Computed values

Q: What does r2SCAN give for YScGeSe in No. 160?
A: The avg. Bader charge (Y) is 1.75 e, the avg. Bader charge (Sc) is 1.63 e, the avg. Bader charge (Ge) is -1.95 e and the avg. Bader charge (Se) is -1.44 e.

Q: What does r2SCAN give for LaTiAlGe2 in No. 119?
A: The avg. Bader charge (La) is 1.39 e, the avg. Bader charge (Ti) is 1.15 e, the avg. Bader charge (Al) is 1.16 e and the avg. Bader charge (Ge) is -1.85 e.